{"compound": "monoclinic BaPt4Sb6", "space_group": "C2/c, no. 15", "method": "r²SCAN+rVV10", "principal EFG component Vzz at the Ba site [×10²¹ V/m²]": -5.57, "quadrupole asymmetry parameter for barium": 0.36, "unsigned quadrupole coupling constant (QCC) of Ba [MHz]": 31.8, "highest zero-field quadrupole resonance frequency of the Ba nuclei [MHz]": 16.2}